DFT results

According to r2SCAN+rVV10, Au(001) on HfGeO4(001) (scheelite structure) (remark: this method failed a lab check: a work of adhesion's change between two substrates) has a work of separation of 0.61 J/m², a work of adhesion (at most twice the metal's surface energy) of 0.61 J/m² and a contact angle of 124 degrees.
According to r²SCAN, WVP2 (P-3m1, #164) has a bulk modulus of 215 GPa.